* Co2 Ga2 Ir1 Mn2 Pd1 (P-4m2), +2.4% biaxial strain in (001), no Poisson relaxation: PBEsol+DMFT maximum long-time d-shell magnetic moment in the paramagnetic phase 3.752 Bohr magnetons, max. d-shell μ<sub>inst</sub> 3.881 Bohr magnetons
* B1 Cr3 P1 (Cmcm): PBEsol+DMFT maximum long-time d-shell magnetic moment in the paramagnetic phase 0.473 Bohr magnetons, max. d-shell μ<sub>inst</sub> 1.972 Bohr magnetons, quasi-particle mass in units of the bare band mass 1.467
* Ba1 F1 Ni1 P1 (P4/nmm): PBEsol+DMFT maximum long-time d-shell magnetic moment in the paramagnetic phase 0.037 Bohr magnetons, max. d-shell μ<sub>inst</sub> 0.916 Bohr magnetons, quasi-particle mass in units of the bare band mass 1.114
* Ag2 Co2 Cu3 (I4mm): PBEsol+DMFT maximum long-time d-shell magnetic moment in the paramagnetic phase 1.762 Bohr magnetons, max. d-shell μ<sub>inst</sub> 1.910 Bohr magnetons
* NiTa2O6 (Cmmm): PBEsol+DMFT (remark: not the ground state) maximum long-time d-shell magnetic moment in the paramagnetic phase 1.856 Bohr magnetons, max. d-shell μ<sub>inst</sub> 1.899 Bohr magnetons
* H1 Rh1 Se2 (Pmn2<sub>1</sub>): PBEsol+DMFT maximum long-time d-shell magnetic moment in the paramagnetic phase 0.000 Bohr magnetons, max. d-shell μ<sub>inst</sub> 1.172 Bohr magnetons
* Al1 Ni1 P1 (P4/nmm): PBEsol+DMFT maximum long-time d-shell magnetic moment in the paramagnetic phase 0.021 Bohr magnetons, max. d-shell μ<sub>inst</sub> 0.929 Bohr magnetons, quasi-particle mass in units of the bare band mass 1.087
* VPt (P4/mmm): PBEsol+DMFT maximum long-time d-shell magnetic moment in the paramagnetic phase 0.320 Bohr magnetons, max. d-shell μ<sub>inst</sub> 1.929 Bohr magnetons, quasi-particle mass in units of the bare band mass 1.377
* Co3 Mn1 (P6<sub>3</sub>/mmc), under biaxial strain of -1% in the (0001) plane: PBEsol+DMFT maximum long-time d-shell magnetic moment in the paramagnetic phase 1.099 Bohr magnetons, max. d-shell μ<sub>inst</sub> 2.311 Bohr magnetons, quasi-particle mass in units of the bare band mass 1.860
* CrB-type niobium monoboride, under biaxial strain of -1.6% in the (001) plane: PBEsol+DMFT maximum long-time d-shell magnetic moment in the paramagnetic phase 0.046 Bohr magnetons, max. d-shell μ<sub>inst</sub> 1.680 Bohr magnetons, quasi-particle mass in units of the bare band mass 1.066
* γ-nickel(II) orthosilicate, -1.5% [111] uniaxial strain: PBEsol+DMFT maximum long-time d-shell magnetic moment in the paramagnetic phase 1.878 Bohr magnetons, max. d-shell μ<sub>inst</sub> 1.910 Bohr magnetons
* Co2Ni2GeSi (P4mm): PBEsol+DMFT maximum long-time d-shell magnetic moment in the paramagnetic phase 0.396 Bohr magnetons, max. d-shell μ<sub>inst</sub> 1.410 Bohr magnetons, quasi-particle mass in units of the bare band mass 1.565
* La2 Mn4 Sn4 Y1 (Immm), P = 4 GPa: PBEsol+DMFT (remark: not the ground state) maximum long-time d-shell magnetic moment in the paramagnetic phase 3.597 Bohr magnetons, max. d-shell μ<sub>inst</sub> 3.722 Bohr magnetons
* Fe1 Pd7 (Fm-3m): PBEsol+DMFT maximum long-time d-shell magnetic moment in the paramagnetic phase 3.162 Bohr magnetons, max. d-shell μ<sub>inst</sub> 3.254 Bohr magnetons
* Al1 Mn3 Ta2 (P4/mmm), under biaxial strain of -1.2% in the (110) plane: PBEsol+DMFT maximum long-time d-shell magnetic moment in the paramagnetic phase 0.733 Bohr magnetons, max. d-shell μ<sub>inst</sub> 1.994 Bohr magnetons, quasi-particle mass in units of the bare band mass 1.671
* Al5 Cu4 Mn1 (P4/mmm): PBEsol+DMFT maximum long-time d-shell magnetic moment in the paramagnetic phase 1.053 Bohr magnetons, max. d-shell μ<sub>inst</sub> 2.077 Bohr magnetons, quasi-particle mass in units of the bare band mass 1.950
* Hf2 Pt1 V1 (P4/mmm): PBEsol+DMFT maximum long-time d-shell magnetic moment in the paramagnetic phase 1.006 Bohr magnetons, max. d-shell μ<sub>inst</sub> 2.103 Bohr magnetons, quasi-particle mass in units of the bare band mass 1.724
* Co1 Fe3 Mn1, slab model of the (010) surface, ~8 Å thick, indexed on the ordered crystal's axes: PBEsol+DMFT maximum long-time d-shell magnetic moment in the paramagnetic phase 3.276 Bohr magnetons, max. d-shell μ<sub>inst</sub> 3.502 Bohr magnetons
* Ni1 P3 Si2 (Imm2): PBEsol+DMFT maximum long-time d-shell magnetic moment in the paramagnetic phase 0.089 Bohr magnetons, max. d-shell μ<sub>inst</sub> 0.982 Bohr magnetons, quasi-particle mass in units of the bare band mass 1.254
* Hf1 Se1 Ti2, slab model of the (110) surface, around 10 Å in thickness, indices relative to the ordered structure's axes, outermost Ti exchanged for V: PBEsol+DMFT maximum long-time d-shell magnetic moment in the paramagnetic phase 2.304 Bohr magnetons, max. d-shell μ<sub>inst</sub> 2.858 Bohr magnetons
* L10 NbIr: PBEsol+DMFT maximum long-time d-shell magnetic moment in the paramagnetic phase 0.088 Bohr magnetons, max. d-shell μ<sub>inst</sub> 1.714 Bohr magnetons, quasi-particle mass in units of the bare band mass 1.073
* Co1 Fe2 Ni5 (Cmmm): PBEsol+DMFT maximum long-time d-shell magnetic moment in the paramagnetic phase 2.355 Bohr magnetons, max. d-shell μ<sub>inst</sub> 2.645 Bohr magnetons
* Sn2 V1 (Fddd): PBEsol+DMFT maximum long-time d-shell magnetic moment in the paramagnetic phase 0.448 Bohr magnetons, max. d-shell μ<sub>inst</sub> 1.962 Bohr magnetons, quasi-particle mass in units of the bare band mass 1.393
* Ge3 O1 Ti5 (P6<sub>3</sub>/mcm): PBEsol+DMFT maximum long-time d-shell magnetic moment in the paramagnetic phase 0.148 Bohr magnetons, max. d-shell μ<sub>inst</sub> 1.644 Bohr magnetons
* Ag3Cu2F7 (I4/mmm), at 16 GPa: PBEsol+DMFT maximum long-time d-shell magnetic moment in the paramagnetic phase 0.947 Bohr magnetons, max. d-shell μ<sub>inst</sub> 0.975 Bohr magnetons
* TaCr2 (Fd-3m), Mn substituting for Cr, 1 in 16: PBEsol+DMFT maximum long-time d-shell magnetic moment in the paramagnetic phase 0.513 Bohr magnetons, max. d-shell μ<sub>inst</sub> 2.061 Bohr magnetons
* Au1 Bi2 Ni1 (P-3m1): PBEsol+DMFT maximum long-time d-shell magnetic moment in the paramagnetic phase 0.043 Bohr magnetons, max. d-shell μ<sub>inst</sub> 0.952 Bohr magnetons, quasi-particle mass in units of the bare band mass 1.146
* Co1 Cr1 Ni3 (Cm): PBEsol+DMFT maximum long-time d-shell magnetic moment in the paramagnetic phase 1.259 Bohr magnetons, max. d-shell μ<sub>inst</sub> 2.504 Bohr magnetons, quasi-particle mass in units of the bare band mass 2.067
* Au1 Ti2 (I4/mmm): PBEsol+DMFT maximum long-time d-shell magnetic moment in the paramagnetic phase 0.080 Bohr magnetons, max. d-shell μ<sub>inst</sub> 1.660 Bohr magnetons, quasi-particle mass in units of the bare band mass 1.162
* Cu4 Ni1 S7 Si2 (P1), substitutional Cd on the Cu site (CdCu) (site 2 of 2), sublattice concentration 1/8: PBEsol+DMFT maximum long-time d-shell magnetic moment in the paramagnetic phase 0.804 Bohr magnetons, max. d-shell μ<sub>inst</sub> 1.050 Bohr magnetons
* Hf2Co (I4/mcm): PBEsol+DMFT maximum long-time d-shell magnetic moment in the paramagnetic phase 0.135 Bohr magnetons, max. d-shell μ<sub>inst</sub> 1.433 Bohr magnetons, quasi-particle mass in units of the bare band mass 1.119
* Ba2 O6 Ru1 Sr1 (I4/m), substitutional P on the O site (PO) (6-fold site), sublattice concentration 1/24: PBEsol+DMFT (remark: not the ground state) maximum long-time d-shell magnetic moment in the paramagnetic phase 1.872 Bohr magnetons, max. d-shell μ<sub>inst</sub> 2.339 Bohr magnetons